CaLa2ZrAs4 [P2/m] by r2SCAN+rVV10 => absolute value of eQV_zz/h at the zirconium nucleus 15.5 MHz, highest nuclear quadrupole resonance frequency of zirconium 4.58 MHz
cubic Si3N4, nitrogen vacancy, in the growth regime where the defect forms most readily by r2SCAN with HSE06 band edges => formation energy (charge +3, Fermi level at VBM) -2.73 eV, formation energy (charge +2, Fermi level at VBM) -1.65 eV, formation energy (charge +1, Fermi level at VBM) -0.27 eV, formation energy (charge 0, Fermi level at VBM) 3.66 eV, formation energy (charge -1, Fermi level at VBM) 8.32 eV
RbNaTeO4 [P63] by r2SCAN meta-GGA => CBM effective mass 0.64 m0
Cd2GeSe4 [P1] by r2SCAN meta-GGA => heat of formation -0.49 eV/atom
CoO2 [C2/m], at 600 K by r2SCAN+U+rVV10 => lattice thermal conductivity along the a axis 97 W m-1 K-1, b-axis lattice thermal conductivity 82 W m-1 K-1, lattice thermal conductivity κl in the c direction 35 W m-1 K-1
LiRaH3 [Pm-3m] by r2SCAN meta-GGA => average atomic basin volume of lithium from Bader analysis 3.6 Å^3, average atomic basin volume of radium from Bader analysis 29.0 Å^3, average atomic basin volume of hydrogen from Bader analysis 12.3 Å^3
Ag2BiGeS4 [Pmn21] by r2SCAN+rVV10 => electric field gradient (EFG) Vzz at germanium nuclei 3.22 ×10²¹ V/m², asymmetry parameter of the electric field gradient at Ge 0.57, absolute value of eQV_zz/h at the germanium nucleus 15.3 MHz, highest nuclear quadrupole resonance frequency of germanium 2.48 MHz
Cs2KLaCl6 [P21/c] by r2SCAN+rVV10 => distance to the convex hull 26 meV per atom, atomization energy per atom 4.01 eV/atom, mass density 3.05 g cm⁻³
ThNbN3 [Cmcm] by r2SCAN shifted to the HSE06 gap => refractive index na at 589 nm 3.11, refractive index for 589 nm light polarised parallel to the b-axis 2.92, nc(589 nm) 3.11
FrKI2 [R-3m] by HSE06 hybrid DFT (remark: without LO-TO splitting) => highest optical phonon frequency at Γ 97 cm⁻¹
In6PAs5 [P-4m2] by r2SCAN+D3(BJ)-ATM => heat of formation -0.37 eV/atom
LaZnPO [P4/nmm] by r2SCAN + SOC (remark: The undoped crystal's own electrons and holes change the coefficient by 10 μV/K or more up to 10¹⁸ per cm³ at 900 K, and the second set's often at heavier doping and lower temperature too. Those values hang on the gap, and on giving electrons and holes the same relaxation time. r2SCAN usually makes a gap too narrow. HSE06 gives these bands a gap of 1.40 eV) => 600 K thermoelectric power (TEP) without doping -298 μV/K, 900 K thermoelectric power (TEP) without doping -200 μV/K
MgSc2S4 thiospinel, p-type conduction by r2SCAN + SOC => absolute Seebeck coefficient S(T = 300 K) at doping level N = 1e+18 cm⁻³ 570 μV/K, absolute Seebeck coefficient S(T = 300 K) at doping level N = 1e+19 cm⁻³ 374 μV/K, absolute Seebeck coefficient S(T = 300 K) at doping level N = 1e+20 cm⁻³ 193 μV/K, absolute Seebeck coefficient S(T = 300 K) at doping level N = 1e+21 cm⁻³ 75 μV/K
ordered GeSe0.75S0.25 [Pmn21] by r2SCAN + SOC (remark: The undoped crystal's own electrons and holes change the coefficient by 10 μV/K or more up to 10¹⁸ per cm³ at 900 K, and the second set's often at heavier doping and lower temperature too. Those values hang on the gap, and on giving electrons and holes the same relaxation time. r2SCAN usually makes a gap too narrow. HSE06 gives these bands a gap of 1.11 eV) => intrinsic Seebeck coefficient along the a axis at 600 K 325 μV/K, intrinsic Seebeck coefficient along the a axis at 900 K 227 μV/K, intrinsic Seebeck coefficient along the b axis at 600 K 204 μV/K, intrinsic Seebeck coefficient along the b axis at 900 K 22 μV/K, Sc (undoped, 600 K) -658 μV/K, Sc (undoped, 900 K) -397 μV/K
(NH4)2SiF6 [P63mc] by r2SCAN+rVV10 => N–H nearest-neighbor distance 1.02 angstrom, Si–F nearest-neighbor distance 1.70 angstrom
MgSe [P4/nmm], no spin by r2SCAN meta-GGA => mass density 3.45 g cm⁻³, atomization energy per atom 3.44 eV/atom; vs experiment: MgSe (halite type, Fm-3m): density 4.27 g/cm³; MgSe (phase not stated): cohesive energy 662 kJ/mol, or 3.43 eV per atom (heats of formation)
AsTe2 [P-3m1] by r2SCAN+rVV10 => electric field gradient (EFG) Vzz at arsenic nuclei -0.39 ×10²¹ V/m², asymmetry parameter of the electric field gradient at As 0.00, absolute value of eQV_zz/h at the arsenic nucleus 2.97 MHz, highest nuclear quadrupole resonance frequency of arsenic 1.48 MHz, electric field gradient (EFG) Vzz at tellurium nuclei 5.74 ×10²¹ V/m², asymmetry parameter of the electric field gradient at Te 0.00
CuAu2F12 [C2/c] by r2SCAN+U => distance to the convex hull 0.0 meV per atom, mass density 5.89 g cm⁻³, DFT+SOC formation energy -1.236 eV/atom
SrAg2GeS2Se2 [C2] by DFT (PBEsol) => lowest optical-branch frequency at the BZ center (negative for an imaginary mode) 36.90 cm⁻¹
LaSiP3 [P21/c], (102)-oriented surface, 0.5 P (out of SiP) termination above La, P, SiP0.5 (out of SiP) and P, from the bulk band edges by r2SCAN meta-GGA => surface EA 3.46 eV
SrAs [P-62m], Sn on As's site, site 4h at 1/3 2/3 0.21, in the growth that favours it most by r2SCAN+rVV10 with HSE06 band edges => formation energy (charge +2, Fermi level at VBM) 1.85 eV, formation energy (charge +1, Fermi level at VBM) 1.38 eV, formation energy (charge -1, Fermi level at VBM) 2.33 eV
bixbyite In2O3 [Ia-3], tin–carbon defect pair (Sn_In–C_O) by PBE0 (remark: C_O–Sn_In(+5) may not be converged; the host may rearrange around C_O(+4)) => pairing energy (C_O (q = +4) + Sn_In (q = +1) ⇌ (C_O-Sn_In) (q = +5), > 0 is attractive) -0.77 eV
Ca2AuCu4As3 [P-4m2] by PET-OMAD-S (machine-learned potential) => bulk modulus B 86 GPa
Ba6IrAg2Au [P21/c] by r2SCAN meta-GGA => density of states at the Fermi energy 0.58 per eV per atom
CuGa2AsS2 [I-4m2], T = 300 K by r2SCAN meta-GGA => frequency ω at which the normalized cumulative κL reaches 50% 40 cm⁻¹, frequency ω at which the normalized cumulative κL reaches 90% 98 cm⁻¹
KInNbCl6 [P-31c] by r2SCAN+rVV10 shifted to the HSE06 gap => n(0) 2.20, high-frequency dielectric constant ε∞ 4.82, n(589 nm) 1.88, Δn(λ → ∞) 0.524, 589 nm birefringence 0.306, absorption threshold for vertical transitions at α = 1 μm⁻¹ 1.30 eV
tetragonal SrHfO3 [I4/mcm], electrons by r2SCAN + SOC => absolute Seebeck coefficient S(T = 900 K) at doping level N = 1e+18 cm⁻³ -661 μV/K, absolute Seebeck coefficient S(T = 900 K) at doping level N = 1e+19 cm⁻³ -464 μV/K, absolute Seebeck coefficient S(T = 900 K) at doping level N = 1e+20 cm⁻³ -275 μV/K, absolute Seebeck coefficient S(T = 900 K) at doping level N = 1e+21 cm⁻³ -122 μV/K
MnFe4Zn [P-3m1] by r2SCAN meta-GGA => magnetic moment on the manganese atom 3.47 μ_B, magnetic moment on the zinc atom -0.09 μ_B
GdPdBi [F-43m] by r2SCAN+rVV10, corrected for spin-orbit coupling => heat of formation -0.99 eV/atom
IrAs3 [Im-3], nitrogen-on-arsenic substitution by r2SCAN with HSE06 band edges (remark: further charges may be stable) => (-2/-1) charge transition level above the VBM 0.20 eV, (-2/-1) charge transition level below the CBM 0.55 eV
Zr5Co4Cu [P4/mmm] by PET-OMat-S (machine-learned potential) => elastic constant C44 33.87 GPa, Poisson's ratio (Voigt–Reuss–Hill average) 0.373, isotropic aggregate VP 4.773 km s⁻¹, S-wave velocity of the polycrystalline material 2.150 km s⁻¹, Debye temperature ΘD from the average sound velocity 283.9 K
ZrSe2, freestanding sheet by r2SCAN meta-GGA => valence band maximum below the vacuum level 6.02 eV